First-principles data

Ca₂InOsO₆ in P2₁/c
functional: DFT (r2SCAN)
energy above the convex hull: 0.0 meV/atom
cohesive energy of the solid: 5.42 eV atom⁻¹
crystallographic density D_x: 6.53 g/cm³
formation energy per atom including spin-orbit coupling: -2.248 eV atom⁻¹

Fe(CO₃)(SO₄) in P1̄
functional: r²SCAN+U+rVV10
energy above the convex hull: 127 meV/atom
crystallographic density D_x: 2.85 g/cm³

BaPtBr₄ in I4̄m2
functional: r²SCAN+rVV10
energy above the convex hull: 101 meV/atom
cohesive energy of the solid: 3.71 eV atom⁻¹
crystallographic density D_x: 5.03 g/cm³
formation energy per atom including spin-orbit coupling: -1.318 eV atom⁻¹

CaTiSb(PO4)3 in R3c
functional: DFT (r2SCAN)
energy above the convex hull: 65 meV/atom
cohesive energy of the solid: 5.54 eV atom⁻¹
crystallographic density D_x: 3.35 g/cm³
formation energy per atom including spin-orbit coupling: -2.560 eV atom⁻¹

Tl2BiScTe4 in P2/m
functional: r²SCAN+rVV10
energy above the convex hull: 9 meV/atom
cohesive energy of the solid: 3.39 eV atom⁻¹
crystallographic density D_x: 7.36 g/cm³
formation energy per atom including spin-orbit coupling: -0.639 eV atom⁻¹

PtCrSnO₆ in P4₂nm
functional: DFT (r2SCAN)
energy above the convex hull: 46 meV/atom
cohesive energy of the solid: 4.79 eV atom⁻¹
crystallographic density D_x: 7.88 g/cm³
formation energy per atom including spin-orbit coupling: -1.525 eV atom⁻¹

C₃₀H₂₂Co₂N₄O₁₀ in P1̄
functional: r²SCAN+rVV10
energy above the convex hull: 189 meV/atom
cohesive energy of the solid: 5.33 eV atom⁻¹
crystallographic density D_x: 1.86 g/cm³

GaNbF₆ in R3̄
functional: DFT (r2SCAN)
energy above the convex hull: 74 meV/atom
cohesive energy of the solid: 4.75 eV atom⁻¹
crystallographic density D_x: 3.27 g/cm³

SrAuScTe3 in P21/m
functional: r²SCAN+rVV10
energy above the convex hull: 26 meV/atom
cohesive energy of the solid: 4.19 eV atom⁻¹
crystallographic density D_x: 6.85 g/cm³
formation energy per atom including spin-orbit coupling: -1.263 eV atom⁻¹

CrSe2 in P63/mmc
functional: r²SCAN+rVV10
energy above the convex hull: 153 meV/atom
cohesive energy of the solid: 3.59 eV atom⁻¹
crystallographic density D_x: 5.72 g/cm³

Rb₂Na₂PuSe₄ in C2/m
functional: r²SCAN+rVV10
energy above the convex hull: 53 meV/atom
cohesive energy of the solid: 3.47 eV atom⁻¹
crystallographic density D_x: 4.79 g/cm³
formation energy per atom including spin-orbit coupling: -1.431 eV atom⁻¹

HgSiF₆ in R3̄
functional: DFT (r2SCAN)
energy above the convex hull: 0.0 meV/atom
cohesive energy of the solid: 4.04 eV atom⁻¹
crystallographic density D_x: 5.71 g/cm³
formation energy per atom including spin-orbit coupling: -2.730 eV atom⁻¹

CaCdFeF6 in P42nm
functional: r²SCAN+U
energy above the convex hull: 52 meV/atom
crystallographic density D_x: 4.14 g/cm³

InCrAsO6 in P42nm
functional: r²SCAN+U
energy above the convex hull: 127 meV/atom
crystallographic density D_x: 6.01 g/cm³

KCr₃S₅ in C2/m
functional: DFT (r2SCAN)
energy above the convex hull: 0.0 meV/atom
cohesive energy of the solid: 4.08 eV atom⁻¹
crystallographic density D_x: 3.42 g/cm³

C16H19IO3S in P-1
functional: r²SCAN+rVV10
energy above the convex hull: 161 meV/atom
cohesive energy of the solid: 4.71 eV atom⁻¹
crystallographic density D_x: 1.82 g/cm³
formation energy per atom including spin-orbit coupling: -0.189 eV atom⁻¹

PuMoF₆ in C2/m
functional: r²SCAN+U
energy above the convex hull: 94 meV/atom
crystallographic density D_x: 6.77 g/cm³
formation energy per atom including spin-orbit coupling: -3.386 eV atom⁻¹

AlTaO₄ in I4₁md
functional: DFT (r2SCAN)
energy above the convex hull: 42 meV/atom
cohesive energy of the solid: 6.99 eV atom⁻¹
crystallographic density D_x: 7.30 g/cm³
formation energy per atom including spin-orbit coupling: -3.165 eV atom⁻¹
expt.: AlTaO4 (alumotantite, Pbcn): density = 7.47 g/cm³

CuMnFe₄O₈ in F4̄3m
functional: r²SCAN+U
energy above the convex hull: 64 meV/atom
crystallographic density D_x: 5.12 g/cm³

BaCu2Se2 in Fddd
functional: DFT (r2SCAN)
energy above the convex hull: 62 meV/atom
cohesive energy of the solid: 3.97 eV atom⁻¹
crystallographic density D_x: 6.17 g/cm³

Ra₂Pt₃O₈ in C2/m
functional: DFT (r2SCAN)
energy above the convex hull: 54 meV/atom
cohesive energy of the solid: 4.66 eV atom⁻¹
crystallographic density D_x: 9.32 g/cm³
formation energy per atom including spin-orbit coupling: -1.401 eV atom⁻¹

CsC₂AsH₆Se₂ in C2/c
functional: DFT (r2SCAN)
energy above the convex hull: 70 meV/atom
cohesive energy of the solid: 3.50 eV atom⁻¹
crystallographic density D_x: 2.96 g/cm³

KAgH₂ in I4̄2d
functional: DFT (r2SCAN)
energy above the convex hull: 38 meV/atom
cohesive energy of the solid: 2.22 eV atom⁻¹
crystallographic density D_x: 3.88 g/cm³

ZnB₉N in R3̄m
functional: DFT (r2SCAN)
energy above the convex hull: 1 meV/atom
cohesive energy of the solid: 5.88 eV atom⁻¹
crystallographic density D_x: 3.42 g/cm³

CsLaGe₂O₆ in C2/c
functional: DFT (r2SCAN)
energy above the convex hull: 45 meV/atom
cohesive energy of the solid: 5.30 eV atom⁻¹
crystallographic density D_x: 5.12 g/cm³

RbCaBrCl₂ in P4/mmm
functional: r²SCAN+rVV10
energy above the convex hull: 29 meV/atom
cohesive energy of the solid: 3.90 eV atom⁻¹
crystallographic density D_x: 2.86 g/cm³

Cs₂CuHgF₆ in I4/mmm
functional: r²SCAN+U
energy above the convex hull: 0.0 meV/atom
crystallographic density D_x: 6.07 g/cm³
formation energy per atom including spin-orbit coupling: -2.307 eV atom⁻¹

NaBi₂IrO₆ in P2₁/c
functional: DFT (r2SCAN)
energy above the convex hull: 0.0 meV/atom
cohesive energy of the solid: 4.25 eV atom⁻¹
crystallographic density D_x: 8.88 g/cm³
formation energy per atom including spin-orbit coupling: -1.194 eV atom⁻¹

Tl₃YPu₂Se₆ in C2/m
functional: r²SCAN+rVV10
energy above the convex hull: 0.0 meV/atom
cohesive energy of the solid: 4.38 eV atom⁻¹
crystallographic density D_x: 7.82 g/cm³
formation energy per atom including spin-orbit coupling: -1.416 eV atom⁻¹

CdZn2S3 in Cc
functional: DFT (r2SCAN)
energy above the convex hull: 10 meV/atom
cohesive energy of the solid: 3.06 eV atom⁻¹
crystallographic density D_x: 4.40 g/cm³

C₉H₁₃N₃O₅ in P2₁
functional: r²SCAN+rVV10
energy above the convex hull: 297 meV/atom
cohesive energy of the solid: 4.60 eV atom⁻¹
crystallographic density D_x: 1.66 g/cm³

Sr₃CoRuO₆ in C2/c
functional: r²SCAN+U
energy above the convex hull: 0.0 meV/atom
crystallographic density D_x: 5.78 g/cm³